| crystal | space group | theory | result |
|---|---|---|---|
| In2Pt4Y3 | C2/m | r2SCAN | hull distance 90 meV atom⁻¹; atomisation energy per atom 5.50 eV per atom; density of states at the Fermi level 0.53 per eV per atom; unrenormalized Sommerfeld coefficient γ_0 11.25 mJ/(mol K²); density ρ 10.87 g/cm³; ΔE_f with SOC -1.040 eV per atom |
| Ni5ScP2 | Immm | r2SCAN | hull distance 38 meV atom⁻¹; atomisation energy per atom 4.97 eV per atom; density of states at the Fermi level 0.65 per eV per atom; unrenormalized Sommerfeld coefficient γ_0 12.32 mJ/(mol K²); density ρ 6.85 g/cm³ |